[r2SCAN] Sc2MgCSb [P4/mmm]: reflectance dip wavelength = 560 nm, reflectance at the dip minimum = 37 %
[r2SCAN] YZn3Ga [I4mm]: reflectance dip wavelength = 390 nm, reflectance at the dip minimum = 47 %